compound, space group, case, functional, "μe (AMSET, 900 K, second-best axis) [cm²/(V s)]", POP share of the total electron scattering rate at 900 K (pure crystal) [%], polar optical phonon scattering rate of electrons in the pure crystal at 900 K [per ps], electron drift mobility μ computed using AMSET at a carrier density of 10¹⁹ cm⁻³ and 900 K [cm²/(V s)], AMSET n-type conductivity at 900 K for n = 10¹⁹ cm⁻³ [S/cm], "(S²σ)_max along the best-performing axis (n-type, T = 900 K, AMSET) [μW/(cm K²)]"
KBaBiUO₇, #74, "temperature: 900, carriers: electrons, doping: 19", r2SCAN, 0.0, 96, 1266.0, 1, 1, 8.0